Simulation summary

Compound, Symmetry, Functional, Electronic density of states at the Fermi level N(EF) [per eV per atom]
GaIn4Ba, Cmcm, DFT-r2SCAN, 0.43
GaAu11La, C2/m, DFT-r2SCAN, 0.29
BiPdMg4, C2/c, DFT-r2SCAN, 0.32
SnNi3La2Ge4, P-4m2, DFT-r2SCAN, 0.35